DFT results

hexagonal Fe1 Ti2 Zn3 (P6₃/mmc) by r²SCAN => volume of the conventional unit cell (12 atoms) 173.4 Å³
tetragonal Cu1 Rh2 Zr1 (P4/mmm) by GGA-PBEsol => conventional cell volume 57.94 Å³, number of formula units Z 1, volume per atom 14.48 Å³